First-principles data

PET-OMat-S (machine-learned potential) run on La2PuB6C3 in R-3m, no. 166 (remark: not the ground state) finished: unit cell volume (hexagonal axes, 36 atoms) = 446.3 Å³